formula  symmetry  measured  functional  result
monoclinic Zr5TaC6  No. 12  -  r²SCAN  elastic shear modulus 190 GPa; tensile modulus 454 GPa; negative ratio of transverse to axial strain 0.20; density 7.74 g/cm^3; bulk modulus of elasticity 248 GPa; universal anisotropy index A^U 0.01
hexagonal BaAuP  No. 194  -  r2SCAN+rVV10  elastic shear modulus 39.3 GPa; tensile modulus 98.8 GPa; negative ratio of transverse to axial strain 0.26; density 7.98 g/cm^3; bulk modulus of elasticity 66.6 GPa; universal anisotropy index A^U 0.17
rhombohedral CrNb3(PO4)6  No. 146  -  r2SCAN+U  elastic shear modulus 43.8 GPa; tensile modulus 108 GPa; negative ratio of transverse to axial strain 0.23; density 3.14 g/cm^3; bulk modulus of elasticity 64.5 GPa; universal anisotropy index A^U 1.5
Na3HgBi  P21/m  -  r2SCAN+rVV10  elastic shear modulus 11 GPa; tensile modulus 28 GPa
hexagonal rubidium zinc fluoride  -  -  r²SCAN  elastic shear modulus 31.3 GPa; tensile modulus 81.3 GPa; negative ratio of transverse to axial strain 0.30; density 4.79 g/cm^3; bulk modulus of elasticity 67.6 GPa; universal anisotropy index A^U 0.04
NbO2  C2  NbO2 (I41/a): density = 5.9 g/cm³ (X-ray); NbO2 (tetragonal, I41/a): shear modulus = 97.7 GPa (298 K, Hill average from single-crystal constants, ultrasonic pulse), Poisson's ratio = 0.318 (298 K, Hill average from single-crystal constants, ultrasonic pulse), bulk modulus = 234.55 GPa (298 K, isothermal, Hill average from single-crystal constants, ultrasonic pulse)  r²SCAN  elastic shear modulus 66.2 GPa; tensile modulus 173 GPa; negative ratio of transverse to axial strain 0.31; density 5.36 g/cm^3; bulk modulus of elasticity 146 GPa; universal anisotropy index A^U 0.61
tetragonal La2Au3Al4Ge  No. 99  -  r²SCAN  elastic shear modulus 42 GPa; tensile modulus 110 GPa
orthorhombic BaSrMgAsP  No. 36  -  r2SCAN+rVV10  elastic shear modulus 25.0 GPa; tensile modulus 62.3 GPa; negative ratio of transverse to axial strain 0.25; density 4.03 g/cm^3; bulk modulus of elasticity 39.7 GPa; universal anisotropy index A^U 0.50
orthorhombic ScSbTe  No. 62  -  r2SCAN+rVV10  elastic shear modulus 40 GPa; tensile modulus 101 GPa
hexagonal Pt6Ge2Si  No. 189  -  r²SCAN  elastic shear modulus 40.8 GPa; tensile modulus 115 GPa; negative ratio of transverse to axial strain 0.41; density 16.4 g/cm^3; bulk modulus of elasticity 201 GPa; universal anisotropy index A^U 1.5
orthorhombic Ru2GaB  No. 63  -  r²SCAN  elastic shear modulus 127 GPa; tensile modulus 329 GPa; negative ratio of transverse to axial strain 0.29; density 9.93 g/cm^3; bulk modulus of elasticity 264 GPa; universal anisotropy index A^U 0.04
orthorhombic Mg3Zr13  No. 38  -  r²SCAN  elastic shear modulus 35.3 GPa; tensile modulus 92.3 GPa; negative ratio of transverse to axial strain 0.31; density 5.64 g/cm^3; bulk modulus of elasticity 80.3 GPa; universal anisotropy index A^U 0.26
monoclinic La2AlN3  No. 15  -  r²SCAN  elastic shear modulus 66.1 GPa; tensile modulus 170 GPa; negative ratio of transverse to axial strain 0.29; density 6.26 g/cm^3; bulk modulus of elasticity 131 GPa; universal anisotropy index A^U 0.73
monoclinic YScW2C3  No. 8  -  r²SCAN  elastic shear modulus 119 GPa; tensile modulus 293 GPa; negative ratio of transverse to axial strain 0.23; density 9.14 g/cm^3; bulk modulus of elasticity 174 GPa; universal anisotropy index A^U 0.41
CdSiP2  P41212  -  r2SCAN+rVV10  elastic shear modulus 22 GPa; tensile modulus 59 GPa
tetragonal NiAl5Si2P8  No. 119  -  GGA-PBEsol  elastic shear modulus 37 GPa; tensile modulus 99 GPa
ScNiC2  P4/nmm  -  r²SCAN  elastic shear modulus 100 GPa; tensile modulus 257 GPa
trigonal ScZr3MoTc7  No. 156  -  r²SCAN  elastic shear modulus 33 GPa; tensile modulus 93 GPa
Sr5Mo2N7  P-1  -  r²SCAN  elastic shear modulus 35 GPa; tensile modulus 90 GPa
monoclinic Y3PdTe2  No. 12  -  r2SCAN+rVV10  elastic shear modulus 28.1 GPa; tensile modulus 73.4 GPa; negative ratio of transverse to axial strain 0.30; density 6.28 g/cm^3; bulk modulus of elasticity 62.3 GPa; universal anisotropy index A^U 0.98
orthorhombic SrCdO2  No. 59  -  r²SCAN  elastic shear modulus 45 GPa; tensile modulus 119 GPa
orthorhombic LaCrS3  No. 62  LaCrS3 (monoclinic, P21/c): density = 4.22 g/cm³ (single crystal, X-ray density)  r²SCAN  elastic shear modulus 51.5 GPa; tensile modulus 130 GPa; negative ratio of transverse to axial strain 0.26; density 4.81 g/cm^3; bulk modulus of elasticity 89.4 GPa; universal anisotropy index A^U 0.31
monoclinic BaPTe3  No. 14  -  r2SCAN+rVV10  elastic shear modulus 9.0 GPa; tensile modulus 24.2 GPa; negative ratio of transverse to axial strain 0.35; density 5.23 g/cm^3; bulk modulus of elasticity 26.2 GPa; universal anisotropy index A^U 2.6
orthorhombic HgGaAsCl2  No. 70  -  r²SCAN  elastic shear modulus 9 GPa; tensile modulus 25 GPa
Pd5AgZn4  P4/mmm  -  r²SCAN  elastic shear modulus 53.1 GPa; tensile modulus 143 GPa; negative ratio of transverse to axial strain 0.35; density 10.4 g/cm^3; bulk modulus of elasticity 155 GPa; universal anisotropy index A^U 1.6
monoclinic KGdP4O12  No. 15  -  r²SCAN  elastic shear modulus 30.1 GPa; tensile modulus 70.3 GPa; negative ratio of transverse to axial strain 0.17; density 3.56 g/cm^3; bulk modulus of elasticity 34.2 GPa; universal anisotropy index A^U 0.53
rhombohedral BaRh12Si6  No. 166  -  r²SCAN  elastic shear modulus 65.5 GPa; tensile modulus 173 GPa; negative ratio of transverse to axial strain 0.32; density 8.75 g/cm^3; bulk modulus of elasticity 164 GPa; universal anisotropy index A^U 0.81
Y7FeCl12  R-3  -  r2SCAN+rVV10  elastic shear modulus 11.4 GPa; tensile modulus 29.1 GPa; negative ratio of transverse to axial strain 0.27; density 3.41 g/cm^3; bulk modulus of elasticity 19.8 GPa; universal anisotropy index A^U 1.2
monoclinic Ta5Ni  No. 12  -  r²SCAN  elastic shear modulus 65 GPa; tensile modulus 176 GPa
tetragonal Sc4TiNi5  No. 123  -  r²SCAN  elastic shear modulus 47.4 GPa; tensile modulus 126 GPa; negative ratio of transverse to axial strain 0.33; density 5.71 g/cm^3; bulk modulus of elasticity 125 GPa; universal anisotropy index A^U 0.03
ScZr2B6  P6/mmm  -  r²SCAN  elastic shear modulus 232 GPa; tensile modulus 520 GPa; negative ratio of transverse to axial strain 0.12; density 5.29 g/cm^3; bulk modulus of elasticity 227 GPa; universal anisotropy index A^U 0.10
KDyS2  R-3m  -  r²SCAN  elastic shear modulus 31 GPa; tensile modulus 77 GPa